Computed values

At the rev-vdW-DF2 level, ordered Sn0.5Si0.5C3 (Amm2) shows a n at 193 nm of 1.218 and a 193 nm extinction coefficient of 1.064.